{"compound": "BCu2InSe4", "space_group": "I-4", "method": "DFT (r2SCAN)", "average QTAIM atomic volume of Cu [Å3]": 15.5, "average QTAIM atomic volume of In [Å3]": 20.1, "average QTAIM atomic volume of B [Å3]": 7.2, "average QTAIM atomic volume of Se [Å3]": 26.6}
{"compound": "CuEr2O14S2Se2", "space_group": "P-1", "method": "r2SCAN+U", "theoretical density [g/cm³]": 5.12, "decomposition energy (negative if stable) [meV per atom]": -13}
{"compound": "Ac2CeK3Se6", "space_group": "C2/m", "method": "r2SCAN+rVV10", "principal component of the electric field gradient at the actinium site [×10²¹ V/m²]": 10.7, "EFG asymmetry (Ac)": 0.02}
{"compound": "Al3Ga3S3Se2Te", "space_group": "P31m", "system": "+1% biaxial strain in the (0001) plane", "method": "HSE06+D3(BJ)", "calculated VBM–CBM gap [eV]": 1.78}
{"compound": "CrFe2NPt", "space_group": "P4/mmm", "method": "r2SCAN+SOC", "magnetic anisotropy energy density [MJ/m³]": 6.53, "MAE [meV per magnetic atom]": 0.80, "μ₀H_K [T]": 26, "hardness parameter κ": 4.55, "upper bound on (BH)_max [kJ/m³]": 79, "spin-only magnetisation [T]": 0.63}
{"compound": "B2BaBe2O6", "space_group": "Fddd", "method": "DFT (r2SCAN)", "electronic dielectric constant": 2.83, "lattice contribution to the permittivity ε_latt": 6.10, "refraction index": 1.68, "birefringence": 0.073, "normal-incidence reflectance below the band gap": 0.065, "high-frequency polarizability α∞ [Å³ per formula unit]": 10.8}
{"compound": "As2BaCu2(001) surface", "space_group": "I4/mmm", "system": "terminated by a half-occupied layer of Ba, with As beneath", "method": "DFT (r2SCAN)", "surface energy [J m⁻²]": 0.66}
{"compound": "Pu2Mo2C3", "space_group": "C2/m", "method": "DFT (r2SCAN)", "theoretical density [g/cm³]": 11.44, "decomposition energy (negative if stable) [meV per atom]": -37, "E_coh [eV atom⁻¹]": 6.08, "density of states at the Fermi level [per eV per atom]": 0.50}
{"compound": "Hf0.38Zr0.29La0.21Al0.12O1.835 glass", "method": "r2SCAN+rVV10", "remark": "a learned potential made the glass", "mean Z*_Al [e]": 2.97, "mean Z*_Hf [e]": 4.86, "mean Z*_La [e]": 4.22, "mean Z*_O [e]": -2.47, "mean Z*_Zr [e]": 4.99}
{"compound": "Br5CuRb3", "space_group": "Ibam", "method": "r2SCAN+rVV10", "effective density of states in the valence band at room temperature [cm^-3]": 1.1e+20, "energy separation to the next valence band of the same spin [eV]": 0.00, "energy distance to the opposite-spin VBM [eV]": 0.12}
{"compound": "I-42d CuInS2(110) on an I-42d CuGaSe2(110) substrate", "method": "r2SCAN+rVV10", "remark": "this method missed its lab check", "electron barrier from CuGaSe2 into CuInS2 [eV]": -0.39}
{"compound": "Cs2Li2PaTe4", "space_group": "C2/m", "method": "r2SCAN+rVV10", "E above hull [meV per atom]": 0.0, "E_coh [eV atom⁻¹]": 3.70, "theoretical density [g/cm³]": 5.28, "formation enthalpy with spin-orbit coupling [eV atom⁻¹]": -1.283}
{"compound": "Ag2AlAu", "space_group": "P4/nmm", "method": "DFT (r2SCAN)", "density of states at the Fermi energy [per eV per atom]": 0.25}
{"compound": "In0.5625Al0.0625Ga0.375As/AlAs0.8125Sb0.1875 on InP(001)", "method": "HSE06+SOC", "electron barrier from In0.5625Al0.0625Ga0.375As into AlAs0.8125Sb0.1875 [eV]": 0.625, "hole barrier from In0.5625Al0.0625Ga0.375As into AlAs0.8125Sb0.1875 [eV]": 0.175, "calculated energy gap of In0.5625Al0.0625Ga0.375As [eV]": 0.691, "calculated energy gap of AlAs0.8125Sb0.1875 [eV]": 1.49}
{"compound": "F2H4Ni4O5", "space_group": "P4/mbm", "method": "r2SCAN+U", "theoretical density [g/cm³]": 3.87, "decomposition energy (negative if stable) [meV per atom]": 46}
{"compound": "Pd4Sn2Sr", "space_group": "P42/mnm", "method": "DFT (r2SCAN)", "principal component of the electric field gradient at the strontium site [×10²¹ V/m²]": -1.49, "EFG asymmetry (Sr)": 0.59, "Sr quadrupolar coupling constant CQ (absolute value) [MHz]": 11.0, "highest zero-field quadrupole resonance frequency of the Sr nuclei [MHz]": 1.78, "principal component of the electric field gradient at the palladium site [×10²¹ V/m²]": -3.17, "EFG asymmetry (Pd)": 0.13}
{"compound": "inverse perovskite OPbYb3", "system": "conduction-band electrons", "method": "r2SCAN+SOC", "remark": "The undoped crystal's own electrons and holes change the coefficient by 10 μV/K or more up to 10²¹ per cm³ at 300 K, up to 10²¹ at 600 K and up to 10²¹ at 900 K, and the second set's often at heavier doping and lower temperature too. Those values hang on the overlap, and on giving electrons and holes the same relaxation time. r2SCAN can close a real gap", "S (600 K, doping 1e+18 cm⁻³) [μV/K]": -82, "S (600 K, doping 1e+19 cm⁻³) [μV/K]": -82, "S (600 K, doping 1e+20 cm⁻³) [μV/K]": -82, "S (600 K, doping 1e+21 cm⁻³) [μV/K]": -77}
{"compound": "K2O12Os3W", "space_group": "Cm", "method": "DFT (r2SCAN)", "highest spin moment in any atom-centred sphere [μB]": 0.94}
{"compound": "C9H16O5Si2", "space_group": "C2/c", "method": "r2SCAN+rVV10", "E above hull [meV per atom]": 229, "E_coh [eV atom⁻¹]": 4.67, "theoretical density [g/cm³]": 1.58}
{"compound": "CN7Ti8(111) surface", "space_group": "Fm-3m", "system": "terminated by a half-occupied layer of Ti, with CN3 beneath", "method": "DFT (r2SCAN)", "work function Φ [eV]": 3.49}
{"compound": "Rb3Np3ZrSe8", "space_group": "R-3m", "method": "r2SCAN+rVV10 shifted to the HSE06 gap", "real part of the refractive index at 589 nm with the electric field perpendicular to c": 2.15, "real part of the refractive index for E ∥ c at 589 nm": 2.30}
{"compound": "ZrSi2O6", "space_group": "C2/c", "method": "DFT (r2SCAN)", "BTE-calculated LTC along the a axis at room temperature using r2SCAN [W/m-K]": 7.85, "κ_lat,b (300 K, BTE, r2SCAN) [W/m-K]": 8.04, "c-axis κ_lat at room temperature from first-principles Boltzmann transport (r²SCAN) [W/m-K]": 11.96, "r2SCAN BTE mean free path Λ50 at 50% thermal conductivity accumulation at room temperature [nm]": 40.5, "isotopically pure average lattice thermal conductivity at room temperature (r2SCAN, BTE) [W/m-K]": 9.16, "proportion of heat-carrying phonon scattering due to four-phonon interactions in an r2SCAN BTE calculation at room temperature [%]": 14.6}
{"compound": "CaRh2Sn", "space_group": "Fm-3m", "method": "DFT (r2SCAN)", "peak center of the strongest Raman line [cm-1]": 142}
{"compound": "As2GaIn7P6", "space_group": "P3m1", "system": "Pb_In (site 7 of 7), 1 in 21", "method": "DFT (r2SCAN)", "remark": "doubtful", "ΔE_sub [eV]": 1.53}